- copper tantalum sulfide Cu$_{3}$Ta$_{14}$S$_{24}$ [P1]: r2SCAN plasma frequency 1.42 eV, rms Fermi velocity ⟨v_F²⟩^(1/2) 2.39 ×10⁵ m/s, interconnect figure of merit ρλ 64.1 ×10⁻¹⁶ Ω m², minimum plasma energy ħω_p 1.23 eV, ħω_p (max) 1.68 eV, ρλ product along the best axis 46.2 ×10⁻¹⁶ Ω m²
- CaScAgSn intermetallic [F$\bar{4}$3m]: r2SCAN plasma frequency 3.49 eV, rms Fermi velocity ⟨v_F²⟩^(1/2) 4.50 ×10⁵ m/s, interconnect figure of merit ρλ 20.0 ×10⁻¹⁶ Ω m²